{"compound": "KNb₂Cl₁₁", "space_group": "P1̄, no. 2", "method": "r2SCAN+rVV10", "ΔE_hull [meV atom⁻¹]": 1, "cohesive energy per atom [eV atom⁻¹]": 3.77, "ρ_calc [g/cm³]": 2.76}
{"compound": "Li₂SrSe₂", "space_group": "P3̄m1, no. 164", "method": "r²SCAN", "ΔE_hull [meV atom⁻¹]": 12, "cohesive energy per atom [eV atom⁻¹]": 3.80, "ρ_calc [g/cm³]": 3.71}
{"compound": "NaBa₄Pu₃O₁₂", "space_group": "C2/m, no. 12", "method": "r2SCAN+U", "ΔE_hull [meV atom⁻¹]": 0.0, "ρ_calc [g/cm³]": 7.54}
{"compound": "ordered Rb₀.₄Na₀.₆I", "space_group": "C2/m, no. 12", "method": "r2SCAN+rVV10", "ΔE_hull [meV atom⁻¹]": 22, "cohesive energy per atom [eV atom⁻¹]": 2.78, "ρ_calc [g/cm³]": 3.67, "formation energy E_f calculated with spin–orbit coupling (SOC) [eV atom⁻¹]": -1.531}
{"compound": "Tl₂AgICl₄", "space_group": "P2/m, no. 10", "method": "r2SCAN+rVV10", "ΔE_hull [meV atom⁻¹]": 91, "cohesive energy per atom [eV atom⁻¹]": 2.62, "ρ_calc [g/cm³]": 5.85, "formation energy E_f calculated with spin–orbit coupling (SOC) [eV atom⁻¹]": -0.751}
{"compound": "Sr₄Ta₂O₉", "space_group": "P2₁/c, no. 14", "method": "r²SCAN", "ΔE_hull [meV atom⁻¹]": 0.0, "cohesive energy per atom [eV atom⁻¹]": 6.52, "ρ_calc [g/cm³]": 6.61, "formation energy E_f calculated with spin–orbit coupling (SOC) [eV atom⁻¹]": -3.274}
{"compound": "Ge(BF4)2", "space_group": "C2/m", "method": "r2SCAN+rVV10", "ΔE_hull [meV atom⁻¹]": 40, "cohesive energy per atom [eV atom⁻¹]": 4.93, "ρ_calc [g/cm³]": 3.40}
{"compound": "C₁₄H₁₄BrN", "space_group": "P1̄, no. 2", "method": "r2SCAN+rVV10", "ΔE_hull [meV atom⁻¹]": 226, "cohesive energy per atom [eV atom⁻¹]": 4.90, "ρ_calc [g/cm³]": 1.63}
{"compound": "C₁₂H₃₂CaO₁₉", "space_group": "C2, no. 5", "method": "r2SCAN+rVV10", "ΔE_hull [meV atom⁻¹]": 148, "cohesive energy per atom [eV atom⁻¹]": 4.34, "ρ_calc [g/cm³]": 1.73}
{"compound": "C22H42Si2", "space_group": "P-1", "method": "r2SCAN+rVV10", "ΔE_hull [meV atom⁻¹]": 116, "cohesive energy per atom [eV atom⁻¹]": 4.31, "ρ_calc [g/cm³]": 1.09}
{"compound": "LiAgPuBr6", "space_group": "P-31c", "method": "r2SCAN+U", "ΔE_hull [meV atom⁻¹]": 16, "ρ_calc [g/cm³]": 5.25}
{"compound": "Ba₂TiVO₆", "space_group": "I4/mmm, no. 139", "method": "r2SCAN+U", "ΔE_hull [meV atom⁻¹]": 46, "ρ_calc [g/cm³]": 6.18}
{"compound": "C₁₁H₁₂Cl₄CuN₂", "space_group": "C2/c, no. 15", "method": "r2SCAN+rVV10", "ΔE_hull [meV atom⁻¹]": 210, "cohesive energy per atom [eV atom⁻¹]": 4.59, "ρ_calc [g/cm³]": 1.83}
{"compound": "C₆H₁₀O", "space_group": "P2₁2₁2₁, no. 19", "method": "r2SCAN+rVV10", "ΔE_hull [meV atom⁻¹]": 100, "cohesive energy per atom [eV atom⁻¹]": 4.50, "ρ_calc [g/cm³]": 1.23}
{"compound": "Ca2InMoO6", "space_group": "P21/c", "method": "r2SCAN+U", "ΔE_hull [meV atom⁻¹]": 20, "ρ_calc [g/cm³]": 5.20}
{"compound": "CaGa2Te4", "space_group": "I-4", "method": "r2SCAN+rVV10", "ΔE_hull [meV atom⁻¹]": 75, "cohesive energy per atom [eV atom⁻¹]": 3.36, "ρ_calc [g/cm³]": 4.99, "formation energy E_f calculated with spin–orbit coupling (SOC) [eV atom⁻¹]": -0.742}
{"compound": "AmS2Cl2", "space_group": "C2/m", "method": "r2SCAN+rVV10", "ΔE_hull [meV atom⁻¹]": 124, "cohesive energy per atom [eV atom⁻¹]": 3.80, "ρ_calc [g/cm³]": 4.71, "formation energy E_f calculated with spin–orbit coupling (SOC) [eV atom⁻¹]": -1.543}
{"compound": "RbTa(AsO₄)₂", "space_group": "C2/m, no. 12", "method": "r²SCAN", "ΔE_hull [meV atom⁻¹]": 0.0, "cohesive energy per atom [eV atom⁻¹]": 5.10, "ρ_calc [g/cm³]": 4.48, "formation energy E_f calculated with spin–orbit coupling (SOC) [eV atom⁻¹]": -2.000}
{"compound": "HgCdBr₃", "space_group": "C2/m, no. 12", "method": "r2SCAN+rVV10", "ΔE_hull [meV atom⁻¹]": 30, "cohesive energy per atom [eV atom⁻¹]": 2.10, "ρ_calc [g/cm³]": 6.29, "formation energy E_f calculated with spin–orbit coupling (SOC) [eV atom⁻¹]": -0.788}
{"compound": "LiYbP4O12", "space_group": "C2/c", "method": "r²SCAN", "remark": "One compound that might be among its lowest competing phases, YbP3O9 (space group R-3, with 104 atoms in its primitive cell), went uncalculated, so the energy above the hull may be too low", "ΔE_hull [meV atom⁻¹]": 0.0}
{"compound": "Cu₂HgSiTe₃S", "space_group": "Cm, no. 8", "method": "r2SCAN+rVV10", "ΔE_hull [meV atom⁻¹]": 45, "cohesive energy per atom [eV atom⁻¹]": 3.25, "ρ_calc [g/cm³]": 6.34, "formation energy E_f calculated with spin–orbit coupling (SOC) [eV atom⁻¹]": -0.195}
{"compound": "Li₈GeO₆", "space_group": "P6₃cm, no. 185", "method": "r²SCAN", "ΔE_hull [meV atom⁻¹]": 4, "cohesive energy per atom [eV atom⁻¹]": 4.31, "ρ_calc [g/cm³]": 2.69}
{"compound": "C9H22ClNO6", "space_group": "P-1", "method": "r2SCAN+rVV10", "ΔE_hull [meV atom⁻¹]": 185, "cohesive energy per atom [eV atom⁻¹]": 4.16, "ρ_calc [g/cm³]": 1.54}
{"compound": "AgMnIrCl₆", "space_group": "P3̄1c, no. 163", "method": "r2SCAN+U", "ΔE_hull [meV atom⁻¹]": 15, "ρ_calc [g/cm³]": 4.63, "formation energy E_f calculated with spin–orbit coupling (SOC) [eV atom⁻¹]": -0.990}